Calculated properties

crystal, symmetry, method, Drude plasma frequency [eV], √⟨v_F²⟩ [×10⁵ m/s], ρλ [×10⁻¹⁶ Ω m²], lowest free-carrier plasma energy [eV], Drude plasma energy (maximum over directions) [eV], resistivity–mean free path product along the best axis [×10⁻¹⁶ Ω m²]
orthorhombic Zr3Pd2Zn4, Cccm, r²SCAN, 3.65, 4.12, 17.1, 2.15, 5.55, 8.15
Mo2Ni5Pt2, C2/m, r²SCAN, 2.85, 1.98, 13.3, 2.20, 3.40, 9.53
hexagonal Ga4Al3, P63/m, r²SCAN, 6.41, 9.45, 12.1, 5.07, 8.47, 7.19
monoclinic Y4Ge2SeS, P2/m, r²SCAN, 2.01, 5.16, 66.1, 1.81, 2.18, 57.9
orthorhombic Sc4Ga3Sn, Pmm2, r²SCAN, 3.09, 3.08, 16.9, 2.58, 3.89, 10.4
orthorhombic ordered Ba0.5Sr0.5In, Pmm2, r²SCAN, 3.66, 6.38, 24.6, 2.43, 5.22, 12.7
monoclinic Mg2PtGe2, C2/m, r²SCAN, 4.60, 7.30, 18.3, 3.14, 5.67, 12.8
tetragonal Ba4Pd, I4/mmm, r2SCAN+rVV10, 1.99, 3.69, 48.1, 1.79, 2.34, 34.2
orthorhombic Ca2Rh3As4, Fmmm, r²SCAN, 2.37, 2.91, 27.2, 1.71, 3.10, 16.2
orthorhombic CoIn3, Pnma, r²SCAN, 2.67, 3.57, 27.4, 2.62, 2.74, 26.7
orthorhombic Pd6Ag5Sb, Immm, r²SCAN, 4.95, 7.68, 16.1, 4.55, 5.64, 12.8
tetragonal Ti5GaAs2, I4/mcm, r²SCAN, 2.45, 2.71, 23.8, 1.46, 3.71, 11.1
orthorhombic ordered ZrGa0.5Al2.5, Pbam, r²SCAN, 6.24, 7.93, 10.8, 5.94, 6.41, 10.5
tetragonal LaMgSn2, I-42m, r²SCAN, 1.69, 4.41, 79.1, 1.42, 1.80, 71.2
orthorhombic Tm3Cu4Ge4, Immm, r²SCAN, 3.25, 6.22, 30.5, 2.58, 4.00, 22.0
AcFePH, P4/nmm, r²SCAN, 1.20, 3.12, 113, 1.03, 1.27, 96.0